| Compound | Space group | Theory | E$_{inv}$ (G0W0, negative for inverted bands) [eV] |
|---|---|---|---|
| In$_4$CdAs$_4$Se | R3m | G₀W₀@HSE06 with spin-orbit coupling | 0.38 |